Simulation summary

With r2SCAN+rVV10, we obtain for Mg$_2$Ge(110)/ZnSnSb$_2$(110) a W$_{sep}$ of 1.41 J/m^2, a shortest nearest-neighbour distance across the interface of 2.52 angstrom and an interface dipole (ID) of -0.594 eV.
With PBE0, we obtain for a complex of C incorporated on the O sublattice and Si incorporated on the Hf sublattice in baddeleyite-type HfO$_2$ (remark: C_O–Si_Hf(+6) has rearranged away from the named sites; C_O–Si_Hf(+6) may not be converged) a charge-state transition level (6+/4+) referenced to the VBM of 2.26 eV.